Task: estimate the DFT (r2SCAN) result for ErSeO3Cl in Pnma, #62.
Answer: unit-cell volume 433.9 Å³ and number of formula units Z 4

Task: estimate the DFT (PBEsol) result for CaGa2 in P6/mmm.
Answer: unit-cell volume (Z = 1) 64.34 Å³

Task: estimate the DFT (r2SCAN) result for AgBaBr6 in R-3m, #166.
Answer: unit-cell volume (hexagonal axes) 760.4 Å³, number of formula units Z 3 and volume per atom 31.68 Å³

Q: What does DFT (r2SCAN) give for Mg2Gd2O5 in P21/m, #11?
A: The unit-cell volume is 233.8 Å³ and the number of formula units Z is 2.

Q: What does PET-MAD-S 1.6 (machine-learned potential) give for Zr6Se3S in Amm2, #38?
A: The unit-cell volume (20 atoms) is 433.9 Å³.

Q: What does DFT (r2SCAN) give for Pt9PdFe2 in P4/mmm, #123?
A: The unit-cell volume (12 atoms) is 178.0 Å³.

Q: What does DFT (r2SCAN) give for MgAg2GeS4 in Pc, #7?
A: The unit-cell volume (16 atoms) is 358.7 Å³ and the volume per atom is 22.42 Å³.

Task: estimate the r2SCANh result for TaCd2LuO6 in R3, #146.
Answer: unit-cell volume (hexagonal axes, Z = 3) 391.8 Å³

Task: estimate the PET-OMAD-S (machine-learned potential) result for Ga5InB2P8 in R3m, #160.
Answer: unit-cell volume (hexagonal axes) 884.8 Å³ and number of atoms in the cell 48

Task: estimate the DFT (PBEsol) result for RhCu5 in Pm.
Answer: unit-cell volume (Z = 1) 70.64 Å³

Task: estimate the DFT (r2SCAN) result for TaYB4 in P6/mmm, #191.
Answer: unit-cell volume 61.98 Å³, number of formula units Z 1 and volume per atom 10.33 Å³

Task: estimate the PET-OMat-S (machine-learned potential) result for Pt2ZrSi3 in Pmc21, #26.
Answer: unit-cell volume 197.0 Å³ and number of atoms in the cell 12

Q: What does vdW-DF-C09 give for In in Fm-3m, #225?
A: The unit-cell volume is 104.2 Å³ and the number of atoms in the cell is 4.

Task: estimate the DFT (LDA) result for W2Ge3 in I4/mmm, #139.
Answer: unit-cell volume 147.4 Å³ and number of formula units Z 2

Q: What does PET-MAD-S 1.6 (machine-learned potential) give for InBPAs in P3m1, #156?
A: The unit-cell volume is 77.34 Å³ and the number of formula units Z is 1.

Q: What does MACE-MPA-0 (machine-learned potential) give for In3AuNi in P2/m, #10?
A: The unit-cell volume (10 atoms) is 207.8 Å³.

Task: estimate the DFT (r2SCAN) result for K6B2SbAsP2 in P1, #1.
Answer: unit-cell volume (Z = 1) 379.2 Å³

Task: estimate the DFT (r2SCAN) result for Ge2Si in P63/mmc, #194.
Answer: unit-cell volume 104.4 Å³ and number of atoms in the cell 6

Task: estimate the DFT (r2SCAN) result for RbSbO2 in P3121, #152.
Answer: unit-cell volume 234.4 Å³ and number of formula units Z 3

Task: estimate the DFT (PBEsol) result for InPtTi in P63/mmc, #194.
Answer: unit-cell volume 101.9 Å³, number of atoms in the cell 6 and volume per atom 16.99 Å³

Task: estimate the DFT (LDA) result for Cu4IrW in F-43m, #216.
Answer: unit-cell volume (24 atoms) 284.1 Å³ and volume per atom 11.84 Å³

Task: estimate the DFT (r2SCAN) result for InPt2Ba2 in C2/c, #15.
Answer: unit-cell volume (20 atoms) 552.8 Å³

Task: estimate the DFT (r2SCAN) result for HfNi6Al in P-6m2.
Answer: unit-cell volume 94.76 Å³, number of formula units Z 1 and volume per atom 11.84 Å³

Q: What does hybrid DFT (HSE06) give for Cs2InAlF6 in Fm-3m?
A: The unit-cell volume (40 atoms) is 753.2 Å³.

Q: What does DFT (r2SCAN) give for Ba7Tl3O2 in Cmmm?
A: The unit-cell volume is 799.7 Å³, the number of formula units Z is 2 and the volume per atom is 33.32 Å³.

Task: estimate the DFT (r2SCAN) result for LaK2RbCl6 in R3, #146.
Answer: unit-cell volume (hexagonal axes, 30 atoms) 1082 Å³

Q: What does hybrid DFT (HSE06) give for MnAl3Sb3Se in R3m?
A: The unit-cell volume (hexagonal axes, 24 atoms) is 685.9 Å³ and the volume per atom is 28.58 Å³.

Task: estimate the DFT (r2SCAN) result for RbSiTe2 in Fmm2, #42.
Answer: unit-cell volume (64 atoms) 2639 Å³

Q: What does HSE06+D3 give for SiCl4 in I-42m, #121?
A: The unit-cell volume (10 atoms) is 316.1 Å³.

Q: What does MACE-MPA-0 (machine-learned potential) give for Pd5SbGe in P4/mmm, #123?
A: The unit-cell volume (7 atoms) is 116.6 Å³ and the volume per atom is 16.66 Å³.

Task: estimate the DFT (LDA) result for OsBe4Ge in F-43m, #216.
Answer: unit-cell volume (Z = 4) 223.6 Å³

Task: estimate the PET-OMat-S (machine-learned potential) result for NbTaHf in P3m1, #156.
Answer: unit-cell volume (3 atoms) 58.47 Å³ and volume per atom 19.49 Å³